First-principles data

compound, symmetry, method, result
AgFr₂AsBr₆, "Fm-3m, No. 225", r2SCAN+rVV10, As–Br nearest-neighbor distance 2.66 Å; Ag–Br nearest-neighbor distance 2.80 Å; Fr–Br nearest-neighbor distance 3.86 Å
Al₃Co₂La, "Cmcm, No. 63", DFT-r2SCAN, Co–Al nearest-neighbor distance 2.42 Å; La–Al nearest-neighbor distance 3.25 Å
WAc₂LiO₆, "P2₁/c, No. 14", r2SCAN+U, W–O nearest-neighbor distance 1.98 Å; Li–O nearest-neighbor distance 2.14 Å; Ac–O nearest-neighbor distance 2.51 Å
Sb₁₁S₁₈, "P1, No. 1", r2SCAN+rVV10, Sb–S nearest-neighbor distance 2.36 Å
D019 SnFe₃, "P6₃/mmc, No. 194", DFT-r2SCAN, distance between nearest iron atoms 2.48 Å; Fe–Sn nearest-neighbor distance 2.75 Å
CrMo₈, "I4/mmm, No. 139", DFT-r2SCAN, Mo–Cr nearest-neighbor distance 2.69 Å; distance between nearest molybdenum atoms 2.70 Å
NpPtNi₂O₈, "Cmmm, No. 65", r2SCAN+U, Pt–O nearest-neighbor distance 1.92 Å; Ni–O nearest-neighbor distance 1.98 Å; Np–O nearest-neighbor distance 1.98 Å
Be₂LiNa₃H₈, "P-3m1, No. 164", DFT-r2SCAN, Be–H nearest-neighbor distance 1.40 Å; Li–H nearest-neighbor distance 1.93 Å; Na–H nearest-neighbor distance 2.16 Å
ThIn₂Br₆, "C2/c, No. 15", r2SCAN+rVV10, Th–Br nearest-neighbor distance 2.89 Å; In–Br nearest-neighbor distance 3.20 Å
GaZnMgY, "F-43m, No. 216", DFT-r2SCAN, Mg–Zn nearest-neighbor distance 2.96 Å; Y–Ga nearest-neighbor distance 2.96 Å; Y–Zn nearest-neighbor distance 2.96 Å
TiFr₂Te₃, "Cmcm, No. 63", r2SCAN+rVV10, Ti–Te nearest-neighbor distance 2.58 Å; Fr–Te nearest-neighbor distance 3.86 Å
CrNiP2, Pmc21, DFT-r2SCAN, Ni–P nearest-neighbor distance 2.26 Å; Cr–P nearest-neighbor distance 2.27 Å
NbInO₄, "Pnc2, No. 30", DFT-r2SCAN, Nb–O nearest-neighbor distance 1.87 Å; In–O nearest-neighbor distance 2.13 Å
CuKO, "I4/mmm, No. 139", DFT-r2SCAN, Cu–O nearest-neighbor distance 1.82 Å; K–O nearest-neighbor distance 2.70 Å
InAuCuNi, "F-43m, No. 216", DFT-r2SCAN, Cu–Au nearest-neighbor distance 2.68 Å; Ni–Au nearest-neighbor distance 2.68 Å; Ni–In nearest-neighbor distance 2.68 Å
MnAgOS, "P4/nmm, No. 129", DFT-r2SCAN, Mn–O nearest-neighbor distance 2.00 Å; Mn–S nearest-neighbor distance 2.38 Å; Ag–S nearest-neighbor distance 2.64 Å